Within r²SCAN+rVV10, (NH$_4$)$_2$C$_6$O$_8$N$_6$ (C2/m) is found to have a shortest H–N bond length of 1.02 angstrom, a shortest O–N bond length of 1.23 angstrom, a shortest C–N bond length of 1.34 angstrom and a d$_{NN}$(C–C) of 1.43 angstrom. Within r²SCAN, Mn2Fe5SiB2 (P4/mbm) is found to have a shortest Fe–B bond length of 2.04 angstrom, a shortest Fe–Si bond length of 2.35 angstrom and a shortest Mn–B bond length of 2.45 angstrom. Within r²SCAN+rVV10, Na2CdSnSe4 (I-4) is found to have a shortest Sn–Se bond length of 2.53 angstrom, a shortest Cd–Se bond length of 2.64 angstrom and a shortest Na–Se bond length of 2.82 angstrom. Within r²SCAN, Cu$_4$AuSb (F-43m) is found to have a d$_{NN}$(Cu–Cu) of 2.47 angstrom, a shortest Cu–Au bond length of 2.91 angstrom and a shortest Cu–Sb bond length of 2.91 angstrom. Within r²SCAN, LaScNpO$_6$ (P-31c) is found to have a shortest Np–O bond length of 2.06 angstrom, a shortest Sc–O bond length of 2.11 angstrom and a shortest La–O bond length of 2.46 angstrom. Within r²SCAN+rVV10, Na$_5$EuTaAs$_4$ (Cc) is found to have a shortest Ta–As bond length of 2.46 angstrom, a shortest Na–As bond length of 2.88 angstrom and a shortest Eu–As bond length of 3.02 angstrom. Within r²SCAN+rVV10, NpSeI (Pmmn) is found to have a shortest Np–Se bond length of 2.92 angstrom and a shortest Np–I bond length of 3.12 angstrom. Within r²SCAN+U, CoMnPa$_2$O$_8$ (I-4) is found to have a shortest Co–O bond length of 1.88 angstrom, a shortest Mn–O bond length of 1.90 angstrom and a shortest Pa–O bond length of 2.20 angstrom.